Computed values

## SrNiRhSi2 (space group #119)
r2SCAN results
bulk modulus (K): 71.6 GPa

## LaBi2O4Se (space group P4/mmm)
r2SCAN results
bulk modulus (K): 54.3 GPa

## Nb3AsP6O24 (space group #146)
r2SCAN results
bulk modulus (K): 52.2 GPa

## Pb5Ti5O14 (space group P1)
r2SCAN+U results
bulk modulus (K): 24.8 GPa